First-principles data

PET-MAD-S 1.6 (machine-learned potential) gives B19 CdAu (Pmma, orthorhombic) a unit cell volume of 75.29 Å³ and a number of atoms in the cell of 4. MACE-MPA-0+D3(BJ) (machine-learned potential) gives AlSBr (Pmn2_1, orthorhombic) a unit cell volume of 161.7 Å³, a number of formula units Z of 2 and a volume per atom of 26.95 Å³. PET-OMat-S (machine-learned potential) predicts that CdZn3Be2Se2Te4 (C2, monoclinic) has a unit cell volume of 627.5 Å³ and a number of atoms in the cell of 24. r2SCAN predicts that KSrCO3F (P-6m2, hexagonal) has a unit cell volume (7 atoms) of 112.3 Å³.